First-principles data

According to PBEsol, Hf3Pt2NiSi3 in P3m1 has a min. optical phonon freq. at Γ (imag. as negative) of 67.55 1/cm, an average ε_∞ of 16.88 and an isotropically averaged refractive index n(λ → ∞) of 4.109.
At the r2SCAN level, cubic PbHg3F8 in No. 221 shows a conduction-band density-of-states effective mass of 2.3 m_0, a N_C (300 K) of 8.9e+19 per cm³, an energy offset of the second conduction band from the first of 2.03 eV, an effective hole mass of 2.8 m_0, a hole DOS mass m_dh of 2.6 m_0 and an effective density of states in the valence band at 300 K of 1.1e+20 per cm³.